Computed values

PET-OMat-S (machine-learned potential) predicts that Zr2TaTiSi4 (Pm) has a unit-cell volume of 131.3 Å³, a number of atoms in the cell of 8 and a volume per atom of 16.41 Å³.

HSE12s gives LaRh2Pt3 (Cmmm) a cell volume V (12 atoms) of 214.2 Å³.

DFT (PBEsol) gives CrMoTa₂ (Fm3̄m) a cell volume V (Z = 4) of 246.6 Å³.

r2SCAN meta-GGA predicts that Li2CuF6 (P42/mnm) has a unit-cell volume of 183.2 Å³ and a number of atoms in the cell of 18.

r2SCAN meta-GGA gives BiPb₂ScO₆ (Amm2) a conventional cell volume of 293.7 Å³, a number of atoms in the cell of 20 and a volume per atom of 14.68 Å³.

AM05 gives L10 PtFe a unit-cell volume of 26.52 Å³, a number of atoms in the cell of 2 and a volume per atom of 13.26 Å³.

DFT (PBEsol) predicts that Mg₅Eu (Cmmm) (remark: not the ground state) has a cell volume V of 299.4 Å³ and a number of formula units Z of 2.

PBE+D3(BJ) gives monoclinic InSe a volume of the conventional unit cell of 207.2 Å³ and a number of formula units Z of 4.

MS-PBEl gives AuPtZr₂ (P4/mmm) (remark: doubtful: it relaxed to a cell whose proportions differ from the given one's by over 8%) a unit cell volume (4 atoms) of 75.38 Å³.

r2SCAN meta-GGA gives AgNa₃H₄ (Pmn2₁) a conventional cell volume of 238.9 Å³ and a number of formula units Z of 2.

DFT (PBE) gives CoIn2Ni (P4/mmm) a unit cell volume (Z = 1) of 62.31 Å³.

PET-MAD-S 1.6+D3(BJ) (machine-learned potential) predicts that ordered Hf₀.₂₅Zr₀.₇₅O₂ (Pmm2) has a cell volume of 133.7 Å³ and a number of atoms in the cell of 12.

PET-OMat-S+D3(BJ) (machine-learned potential) predicts that InBNAs (Amm2) has a volume of the unit cell (Z = 2) of 156.4 Å³ and a volume per atom of 19.56 Å³.

r2SCAN meta-GGA predicts that Sr2AgZn4Ga3 (P-4m2) has a unit-cell volume (Z = 1) of 205.3 Å³.

r²SCAN+rVV10 gives Ga₃InAs₄ (P4̄3m) a cell volume of 190.8 Å³, a number of formula units Z of 1 and a volume per atom of 23.85 Å³.

r2SCAN meta-GGA gives Pt₃Zn₅V (Imm2) a unit cell volume of 255.8 Å³, a number of formula units Z of 2 and a volume per atom of 14.21 Å³.

r2SCAN meta-GGA gives AlMgSc₂C₄ (Immm) a cell volume (Z = 2) of 183.0 Å³ and a volume per atom of 11.44 Å³.

r2SCAN meta-GGA predicts that sudburyite (PdSb) (P6₃/mmc) has a conventional cell volume (Z = 2) of 82.46 Å³.

DFT (PBEsol) gives Nb6V (R-3) a unit cell volume (hexagonal axes) of 354.3 Å³ and a number of atoms in the cell of 21.

MACE-MPA-0 (machine-learned potential) predicts that Mn2SnSe4 (Cmmm) has a unit cell volume (Z = 2) of 322.1 Å³.

r²SCAN+rVV10 gives Sr2ZnAsP (Cmc21) a unit cell volume (20 atoms) of 516.6 Å³.

rev-vdW-DF2 predicts that monoclinic MoTe₂ has a conventional cell volume of 305.9 Å³ and a number of atoms in the cell of 12.

r2SCAN meta-GGA gives GaFeCu₂S₄ (P222₁) a unit-cell volume of 292.5 Å³ and a number of atoms in the cell of 16.

rigid-ion Morse (force field) gives delafossite CuScO2 (R-3m) a unit-cell volume (hexagonal axes) of 152.7 Å³ and a number of atoms in the cell of 12.

SevenNet-l3i5 (machine-learned potential) gives Ta₂LaCeS₂ (P4mm) a unit cell volume of 143.8 Å³ and a number of atoms in the cell of 6.

HSE06 hybrid DFT gives Cr₃Ta₄ (I4/mmm) a cell volume (14 atoms) of 211.4 Å³.

r²SCAN+U predicts that In₆FeCu₅O₁₃ (P6̄m2) has a conventional cell volume of 333.8 Å³ and a number of formula units Z of 1.

DFT (PBEsol) predicts that Sc2MgSnO6 (P-6m2) has a unit cell volume of 119.5 Å³, a number of formula units Z of 1 and a volume per atom of 11.95 Å³.

EAM (force field) predicts that Pd₄Co₃Fe₃ (P3m1) has a unit cell volume of 129.3 Å³ and a number of atoms in the cell of 10.

DFT (PBEsol) predicts that Ag2Pt3Cu3 (R-3m) has a unit cell volume (hexagonal axes, Z = 3) of 341.9 Å³.

PET-MAD-S 1.6 (machine-learned potential) gives α-cristobalite SiO₂ (P4₁2₁2) a unit-cell volume of 172.4 Å³ and a number of atoms in the cell of 12.

r2SCAN meta-GGA predicts that PaInCs₂O₅ (Imma) has a unit-cell volume (Z = 4) of 684.7 Å³.